MPB, on r2SCAN with the gap of HSE06 predicts that O12Ti3W2 in Pbcn, no. 60 has a minimum center-to-center spacing of two waveguides at a wavelength of 633 nm of 1012 nm.